DFT results

crystal	symmetry	functional	remark	result
iron-zirconium-boron glass (78 at.% Fe, 10 at.% Zr and 12 at.% B)	-	r2SCAN	a learned potential made the glass	density 7.355 g cm⁻³; energy of formation ΔEf 0.038 eV/atom
Na3YbF7	Cm	r2SCAN	-	net magnetization 0.18 Bohr magnetons per atom